Simulation summary

Formula; Symmetry; observed; Theory; Constant-volume heat capacity at 50 K [J/(mol K)]; Constant-volume heat capacity at 100 K [J/(mol K)]; Constant-volume heat capacity at 200 K [J/(mol K)]; Constant-volume heat capacity at 298 K [J/(mol K)]; Constant-volume heat capacity at 600 K [J/(mol K)]; Constant-volume heat capacity at 1000 K [J/(mol K)]
tetragonal ordered Ba0.8Sr0.2F2; #87; -; r2SCAN; 17.1; 42.9; 63.6; 69.3; 73.5; 74.4
tetragonal LiCaUF8; #82; -; r²SCAN+U; 45; 111; 198; 233; 263; 271
orthorhombic Li4Sm3Ge4; #71; -; r2SCAN; 77; 150; 219; 245; 266; 272
zero-dimensional perovskite tetracesium lead hexabromide (Cs4PbBr6); #167; -; r²SCAN+rVV10; 199; 251; 268; 272; 274; 274
orthorhombic FeAl2; #70; -; r2SCAN; 6.0; 26.4; 53.7; 63.9; 71.7; 73.8
monoclinic K2Hg3Ge2S8; #5; -; r²SCAN+rVV10; 136; 230; 314; 344; 366; 370
orthorhombic YScCr2O8; #22; -; r²SCAN+U; 31; 100; 184; 224; 274; 289
trigonal YInTeO6; #163; -; r2SCAN; 25.2; 66.6; 131.4; 168.3; 207.0; 217.8
Zr5CuSn3; P63/mcm; -; r2SCAN; 76.5; 159.3; 204.3; 215.1; 222.3; 223.2
NdPt5; P6/mmm; -; r2SCAN; 73.8; 118.2; 140.4; 145.2; 148.8; 149.4
monoclinic BaAg2SiSe2S2; #5; -; r²SCAN+rVV10; 82.4; 132.0; 170.4; 184.0; 195.2; 197.6
orthorhombic trimanganese carbide (Mn3C); #62; heat capacity 93.47 J/(mol K) (298.15 K); r2SCAN; 11.6; 40.8; 72.8; 85.2; 95.6; 98.4
monoclinic ordered Ba0.2Ca0.8Te; #12; -; r²SCAN+rVV10; 23.2; 39.2; 46.8; 48.4; 49.6; 49.8
perovskite gadolinium orthogallate (GdGaO3); -; -; r2SCAN; 15.0; 40.5; 79.5; 99.0; 117.0; 122.0
BaCaAl4O8; Imm2; -; r2SCAN; 36; 97; 186; 242; 312; 335
cubic NbRhGe; #216; -; r2SCAN; 13.2; 41.4; 63.3; 69.3; 73.5; 74.4
tetragonal strontium trisulfide (SrS3); #113; -; r2SCAN; 29.2; 59.2; 82.4; 90.8; 97.2; 98.8
trigonal LiMgAlH6; #150; -; r2SCAN; 7.2; 30.6; 67.5; 96.3; 159.3; 194.4
monoclinic bismuth(III) selenide (Bi2Se3); #11; Bi2Se3 (R-3m): heat capacity 124.3 J/(mol K) (298 K); r²SCAN+rVV10; 66.0; 102.5; 118.5; 122.0; 124.0; 124.5
Tl2HgGeTe4; I-42m; -; r²SCAN+rVV10; 131.2; 172.0; 191.2; 196.0; 198.4; 199.2
cubic Ca4Al6O12Te; #217; -; r2SCAN; 76; 177; 320; 407; 515; 550
cubic rubidium fluoride (RbF); #221; RbF (Fm-3m): heat capacity 50.5 J/(mol K) (298 K); r2SCAN; 20.4; 37.0; 46.0; 48.0; 49.4; 49.8
half-Heusler HoPtSb; -; -; r2SCAN; 33.0; 58.8; 70.2; 72.6; 74.4; 74.7
monoclinic cobalt diphosphide (CoP2); #14; -; r2SCAN; 3.0; 19.2; 48.0; 60.3; 70.8; 73.2